Calculated properties

Q: What does HSE06 give for Cu2ZnTiS4 (space group I-4)?
A: The volume of the conventional unit cell is 307.9 Å³ and the number of atoms in the cell is 16.

Task: estimate the r2SCAN result for orthorhombic La3Ni4Ge4 (space group Immm).
Answer: volume of the conventional unit cell (Z = 2) 425.3 Å³ and volume per atom 19.33 Å³

Q: What does SevenNet-l3i5 (machine-learned potential) give for rhombohedral NbSi3C4 (space group R3m)?
A: The volume of the conventional unit cell (hexagonal axes, 24 atoms) is 274.4 Å³ and the volume per atom is 11.44 Å³.

Q: What does r2SCAN+rVV10 give for tetragonal CoNi3Ga4Ge4 (space group I-42m)?
A: The volume of the conventional unit cell (24 atoms) is 340.7 Å³.

Q: What does PBEsol give for orthorhombic Nb5Mo (space group Cmmm)?
A: The volume of the conventional unit cell (12 atoms) is 205.0 Å³.

Q: What does PET-OMAD-S+D3(BJ) (machine-learned potential) give for tetragonal LiZnSbO4 (space group I-4)?
A: The volume of the conventional unit cell (Z = 2) is 189.9 Å³.

Q: What does r2SCAN give for tetragonal Ti8Mo2CuNi (space group I4/mmm)?
A: The volume of the conventional unit cell (24 atoms) is 371.4 Å³.

Task: estimate the WC result for trigonal SrZn2Ge2 (space group P-3m1).
Answer: volume of the conventional unit cell 111.3 Å³ and number of atoms in the cell 5

Q: What does SevenNet-0 (machine-learned potential) give for monoclinic BaO4 (space group C2/c) (remark: doubtful: it relaxed to a cell whose proportions differ from the given one's by over 8%)?
A: The volume of the conventional unit cell (Z = 4) is 308.6 Å³.

Task: estimate the r2SCAN+rVV10 result for rhombohedral Rb3KCaCl6 (space group R-3c).
Answer: volume of the conventional unit cell (hexagonal axes) 2048 Å³, number of formula units Z 6 and volume per atom 31.03 Å³

Task: estimate the PBE result for tetragonal ordered Sn0.5Ge0.5O2 (space group I41md).
Answer: volume of the conventional unit cell 269.2 Å³ and number of atoms in the cell 24

Task: estimate the r2SCAN+rVV10 result for tetragonal MgPbO2 (space group P4mm).
Answer: volume of the conventional unit cell (12 atoms) 209.1 Å³ and volume per atom 17.42 Å³

Q: What does r2SCAN+rVV10 give for hexagonal CsDyS2 (space group P63/mmc)?
A: The volume of the conventional unit cell (Z = 2) is 227.4 Å³.

Q: What does PBEsol give for LaY2B6 (space group R-3m)?
A: The volume of the conventional unit cell (hexagonal axes) is 336.3 Å³, the number of atoms in the cell is 27 and the volume per atom is 12.46 Å³.

Task: estimate the r2SCAN result for monoclinic Ca2GdSbO6 (space group Pc).
Answer: volume of the conventional unit cell 263.4 Å³, number of formula units Z 2 and volume per atom 13.17 Å³

Q: What does r2SCAN give for orthorhombic CuPdAsSe2 (space group Cmc21)?
A: The volume of the conventional unit cell is 392.6 Å³ and the number of atoms in the cell is 20.